LiCo3O6 (C2/m) by DFT-r2SCAN → unit cell volume (Z = 2) 194.8 Å³
Ca2ScAsS2 (I4/mmm) by DFT-HSE06 → unit cell volume (12 atoms) 265.3 Å³
MgBi2O6 (C2/m) by DFT-r2SCAN → unit cell volume 216.4 Å³, number of formula units Z 2
NaTiO2F (Pnma) by DFT-r2SCAN → unit cell volume 221.4 Å³, number of atoms in the cell 20, volume per atom 11.07 Å³
ZnAlSbTe (R3m) by DFT-r2SCAN → unit cell volume (hexagonal axes) 348.4 Å³, number of formula units Z 3
TiRhAuSn (F-43m) by PET-MAD-S 1.6 (machine-learned potential) → unit cell volume 271.0 Å³, number of atoms in the cell 16
Y3Sc3PtSi2 (P-62m) by vdW-DF3-opt2 → unit cell volume (9 atoms) 199.8 Å³
Sc8PdGa2 (C2/m) by DFT-r2SCAN → unit cell volume (22 atoms) 474.5 Å³